Q: What does r2SCAN give for La2RhPd3Ga4 (space group P-4m2)?
A: The lightness (L*) is 80, the a* (CIELAB colour) is -2, the colour coordinate b* is 10 and the colour coordinate C* (CIELAB) is 10.

Q: What does HSE06 give for LaCuFeO4(O2) (space group P1)?
A: The theoretical band gap is 2.2 eV.

Q: What does LDA give for δ-Pd2Al3?
A: The softest optical mode frequency at q = 0 (negative if unstable) is 150.2 cm^-1.

Q: What does r2SCAN give for non-crystalline La14.2Ti13.8Ta6.6O65.4 (remark: a learned potential made the glass)?
A: The static relative permittivity εr is 22.482.

Task: estimate the the study of doping limits (r2SCAN, against HSE06's band edges) result for HgCdTeS (space group R3m).
Answer: EC − EF at the n-type doping limit -0.45 eV and p-type doping limit relative to the valence band maximum -0.46 eV

Task: estimate the r2SCAN+rVV10 result for Ba2SrCaSb2O (space group Immm).
Answer: 1D u_rms(Ba) at 0 K 0.041 angstrom, 1D u_rms(Sr) at 0 K 0.042 angstrom, 1D u_rms(Ca) at 0 K 0.054 angstrom, 1D u_rms(Sb) at 0 K 0.040 angstrom and 1D u_rms(O) at 0 K 0.069 angstrom

Q: What does r2SCAN give for Ti6PtZn (space group Pm-3)?
A: The Ti 3d orbital occupancy per atom is 3.0, the band center ε_3d − EF of occupied Ti states is -1.29 eV, the Pt 5d orbital occupancy per atom is 8.8, the band center ε_5d − EF of occupied Pt states is -4.15 eV, the Zn 3d orbital occupancy per atom is 9.9 and the band center ε_3d − EF of occupied Zn states is -7.17 eV.

Q: What does r2SCAN+rVV10 with HSE06 band edges give for a P substitutional on S in bismuthinite (Bi2S3) (space group Pnma) (site 4c at 0.05 0.25 0.63, in the growth that favours it most)?
A: The formation energy at the VBM for charge state +3 is -1.90 eV, the formation energy at the VBM for charge state +2 is -0.27 eV, the formation energy at the VBM for charge state +1 is 0.28 eV, the formation energy at the VBM for charge state 0 is 1.81 eV and the formation energy at the VBM for charge state -1 is 2.00 eV.

Q: What does r2SCAN give for the (110) facet of BaPtSi3 (space group I4mm)?
A: The surface energy σ is 0.8 J/m2.

Task: estimate the Boltzmann equation in r2SCAN result for BiGa2S4 (space group P4/nnc).
Answer: r2SCAN BTE coherent share of κ_lat at room temperature 4.00 %, ratio of maximum to minimum directional lattice thermal conductivity at room temperature from the Boltzmann transport equation with the r2SCAN functional 2.30, 300 K lattice thermal conductivity (LTC) in the lowest-κ direction from r2SCAN Boltzmann transport calculations 3.16 W/(m·K), mean fractional phonon linewidth at room temperature from r²SCAN Boltzmann transport calculations 1.80 % and isotropic average of the lattice thermal conductivity tensor at room temperature (Boltzmann transport, r2SCAN meta-GGA) 4.53 W/(m·K)

Q: What does PBE give for Ca2CuO3 (space group Immm)?
A: The ΔEf is -2.2 eV atom⁻¹.

Q: What does r2SCAN+U give for EuMnTeO6 (space group P312)?
A: The NN Te–O separation is 1.93 angstrom, the NN Mn–O separation is 1.98 angstrom and the NN Eu–O separation is 2.41 angstrom.

Task: estimate the r2SCAN result for Pd8In2Sn (space group Immm).
Answer: lightness (L*) 82, a* (CIELAB colour) -1, colour coordinate b* 3 and colour coordinate C* (CIELAB) 3

Q: What does r2SCAN give for TiTaC2 (space group I41/amd)?
A: The mass density is 9.86 g cm⁻³, the formation energy ΔEcp relative to the most competing phases is -4 meV/atom, the crystal binding energy relative to isolated atoms is 7.85 eV atom⁻¹ and the DOS at the Fermi level is 0.27 per eV per atom.

Q: What does r2SCAN+U give for MnFe3O5 (space group Cmcm) (at 600 K)?
A: The intragranular κ_lat along the a axis (grain size 100 nm) is 3.4 W/(m·K), the lattice thermal conductivity along the b axis within a single 100 nm grain is 2.2 W/(m·K) and the single-grain lattice thermal conductivity κl (c axis, 100 nm grain) is 2.1 W/(m·K).

Q: What does HSE06 give for NiW3B4 (space group Cm)?
A: The cell volume per atom is 10 Å3/atom.